Computed values

compound  space group  theory  result  expt.
CaPd3V4O12  Im-3  r²SCAN  energy above hull 145 meV/atom; cohesive energy 5.41 eV/atom; states at Fermi level 0.36 per eV per atom; unenhanced Sommerfeld coefficient 17.2 mJ/(mol K²); density 6.22 g/cm³  -
MnP-type palladium monosilicide (PdSi)  Pnma, No. 62  r²SCAN  energy above hull 2 meV/atom; cohesive energy 4.89 eV/atom; states at Fermi level 0.25 per eV per atom; unenhanced Sommerfeld coefficient 1.18 mJ/(mol K²); density 7.56 g/cm³  density = 7.693 g/cm³ (MnP type, X-ray density)
Ba7Mn8V2O10F23  Cmmm  r²SCAN+U  energy above hull 0.0 meV/atom; states at Fermi level 0.07 per eV per atom; unenhanced Sommerfeld coefficient 8.0 mJ/(mol K²); density 4.78 g/cm³  -
strontium palladium antimonide Sr2Pd6Sb  C2/m, No. 12  r²SCAN  energy above hull 32 meV/atom; cohesive energy 4.02 eV/atom; states at Fermi level 0.51 per eV per atom; unenhanced Sommerfeld coefficient 10.71 mJ/(mol K²); density 8.57 g/cm³; formation energy with spin-orbit coupling -0.603 eV/atom  -
Sr-Ca-Mg-Ni compound SrCaMg2Ni  P4/mmm, No. 123  r²SCAN  energy above hull 102 meV/atom; cohesive energy 2.40 eV/atom; states at Fermi level 0.57 per eV per atom; unenhanced Sommerfeld coefficient 6.70 mJ/(mol K²); density 2.81 g/cm³  -
BaCaAg2In2  P-3m1  r²SCAN  energy above hull 38 meV/atom; cohesive energy 2.87 eV/atom; states at Fermi level 0.85 per eV per atom; unenhanced Sommerfeld coefficient 12.00 mJ/(mol K²); density 6.03 g/cm³  -
Ag-Al compound AgAl5  Pmmm, No. 47  r²SCAN  energy above hull 40 meV/atom; cohesive energy 3.45 eV/atom; states at Fermi level 0.36 per eV per atom; unenhanced Sommerfeld coefficient 5.04 mJ/(mol K²); density 4.14 g/cm³  -
Ba2Pd4Zn3Ga  P-4m2  r²SCAN  energy above hull 49 meV/atom; cohesive energy 3.35 eV/atom; states at Fermi level 0.47 per eV per atom; unenhanced Sommerfeld coefficient 11.0 mJ/(mol K²); density 7.63 g/cm³  -
Ca-Mg-Ni compound CaMg2Ni  Cmcm, No. 63  r²SCAN  energy above hull 43 meV/atom; cohesive energy 2.64 eV/atom; states at Fermi level 0.64 per eV per atom; unenhanced Sommerfeld coefficient 6.04 mJ/(mol K²); density 2.80 g/cm³  -
ZrRhIn  Pnma  r²SCAN  energy above hull 50 meV/atom; cohesive energy 5.21 eV/atom; states at Fermi level 0.49 per eV per atom; unenhanced Sommerfeld coefficient 3.42 mJ/(mol K²); density 8.83 g/cm³  -
Zr-Nb-Ir compound ZrNbIr6  P4/mmm, No. 123  r²SCAN  energy above hull 0.0 meV/atom; cohesive energy 7.61 eV/atom; states at Fermi level 0.47 per eV per atom; unenhanced Sommerfeld coefficient 8.96 mJ/(mol K²); density 18.34 g/cm³; formation energy with spin-orbit coupling -0.745 eV/atom  -
Zr-Zn-Bi compound Zr10Zn3Bi3  P-62m, No. 189  r²SCAN  energy above hull 67 meV/atom; cohesive energy 4.60 eV/atom; states at Fermi level 0.34 per eV per atom; unenhanced Sommerfeld coefficient 13.0 mJ/(mol K²); density 8.20 g/cm³; formation energy with spin-orbit coupling -0.318 eV/atom  -